DFT results

r2SCAN meta-GGA gives Ag2NiMg5 (Pbam) a reflectance (450 nm) of 73 %, a reflectance (550 nm) of 76 %, a reflectance (633 nm) of 77 % and a reflectance (650 nm) of 77 %. r2SCAN meta-GGA predicts that ordered Zr0.75Ti0.25 (Imm2) has a reflectance (450 nm) of 61 %, a reflectance (550 nm) of 63 %, a reflectance (633 nm) of 63 % and a reflectance (650 nm) of 63 %.